Computed values

According to r²SCAN, monoclinic Ni2In9 in No. 10 has an electronic density of states at the Fermi level N(EF) of 0.40 per eV per atom. According to r²SCAN, orthorhombic AuZn2 in No. 63 has an electronic density of states at the Fermi level N(EF) of 0.24 per eV per atom. At the r²SCAN level, tetragonal Zr4CoIr in No. 97 shows an electronic density of states at the Fermi level N(EF) of 0.93 per eV per atom. According to r²SCAN, orthorhombic MnRh3 in No. 65 has an electronic density of states at the Fermi level N(EF) of 1.03 per eV per atom. According to r²SCAN, monoclinic La4CoRh in No. 12 has an electronic density of states at the Fermi level N(EF) of 0.92 per eV per atom. At the r²SCAN level, L10 FePt in P4/mmm shows an electronic density of states at the Fermi level N(EF) of 0.62 per eV per atom. At the r²SCAN level, CaZr2N3 in Immm shows an electronic density of states at the Fermi level N(EF) of 0.47 per eV per atom. At the r²SCAN level, monoclinic Ba2IrZn2 in No. 12 shows an electronic density of states at the Fermi level N(EF) of 0.52 per eV per atom. At the r²SCAN level, rhombohedral Sc3Pt2 in No. 148 shows an electronic density of states at the Fermi level N(EF) of 1.04 per eV per atom. According to r²SCAN, Ni3IrZn4 in Pmmm has an electronic density of states at the Fermi level N(EF) of 0.27 per eV per atom. At the r²SCAN level, monoclinic Sc6Si2SbSe3 in No. 12 shows an electronic density of states at the Fermi level N(EF) of 0.22 per eV per atom. According to r²SCAN, monoclinic Pd8InSi2 in No. 12 has an electronic density of states at the Fermi level N(EF) of 0.36 per eV per atom. According to r²SCAN+rVV10, orthorhombic BaPdBi3 in No. 31 has an electronic density of states at the Fermi level N(EF) of 0.50 per eV per atom. According to r²SCAN, hexagonal Ba4Sn9Bi3 in No. 194 has an electronic density of states at the Fermi level N(EF) of 0.44 per eV per atom. At the r²SCAN level, orthorhombic NbV5Cr6 in No. 71 shows an electronic density of states at the Fermi level N(EF) of 0.98 per eV per atom. At the r²SCAN level, tetragonal LaYAl in No. 107 shows an electronic density of states at the Fermi level N(EF) of 0.71 per eV per atom. According to r²SCAN, cubic lanthanum dihydride has an electronic density of states at the Fermi level N(EF) of 0.30 per eV per atom. According to r²SCAN, La3PtGa3 in C2/m has an electronic density of states at the Fermi level N(EF) of 0.72 per eV per atom. According to r²SCAN, hexagonal TiNb2AlB8 in No. 191 has an electronic density of states at the Fermi level N(EF) of 0.21 per eV per atom. At the r²SCAN level, Ta2WAu in Cmmm shows an electronic density of states at the Fermi level N(EF) of 0.51 per eV per atom. At the r²SCAN level, tetragonal Y5Ir2Pd in No. 140 shows an electronic density of states at the Fermi level N(EF) of 0.88 per eV per atom. At the r²SCAN level, hexagonal Sr2LaCu6 in No. 191 shows an electronic density of states at the Fermi level N(EF) of 0.62 per eV per atom. According to r²SCAN, rhombohedral Cs2ScTe3O12 in No. 166 has an electronic density of states at the Fermi level N(EF) of 0.32 per eV per atom. According to r²SCAN, VCuZn in I4mm has an electronic density of states at the Fermi level N(EF) of 0.42 per eV per atom. At the r²SCAN level, rhombohedral YPdAuZn in No. 160 shows an electronic density of states at the Fermi level N(EF) of 0.50 per eV per atom. According to r²SCAN, monoclinic Au7In2Ge2 in No. 12 has an electronic density of states at the Fermi level N(EF) of 0.30 per eV per atom. According to r²SCAN, orthorhombic PdPtGa in No. 62 has an electronic density of states at the Fermi level N(EF) of 0.34 per eV per atom. At the r²SCAN+rVV10 level, monoclinic BaPt2Bi2 in No. 11 shows an electronic density of states at the Fermi level N(EF) of 0.50 per eV per atom. At the r²SCAN level, tetragonal YCo4Al8 in No. 139 shows an electronic density of states at the Fermi level N(EF) of 0.37 per eV per atom. According to r²SCAN, monoclinic Ba2Al2Si3 in No. 12 has an electronic density of states at the Fermi level N(EF) of 0.39 per eV per atom. At the r²SCAN level, Ca4SiSb in P4/mmm shows an electronic density of states at the Fermi level N(EF) of 0.44 per eV per atom. According to r²SCAN, tetragonal MoAgZn2 in No. 123 has an electronic density of states at the Fermi level N(EF) of 0.30 per eV per atom.